According to DFT (r2SCAN), Fe₂Ir₅Ni₂ (100) (space group C2/m) (thickness t = 10.5 Å) (remark: not the ground state) has a net magnetic moment of 1.10 μB/atom.
According to DFT (r2SCAN), MgMnRhPt (space group F4̄3m) has a net magnetic moment of 1.15 μB/atom.